Computed values

* LaGeTaO₆ (P3̄1c): r2SCAN+D3(BJ)-ATM formation energy per atom -2.9 eV/atom
* RhCoV (Cm): DFT (r2SCAN) formation energy per atom -0.2 eV/atom
* ordered Hf₀.₇₅Ti₀.₂₅O₂ (I4̄2m): WC (remark: doubtful: it includes the strain energy of another functional's geometry) formation energy per atom -3.6 eV/atom
* PdCaSr₂Ba (P4/mmm): DFT (r2SCAN) formation energy per atom -0.3 eV/atom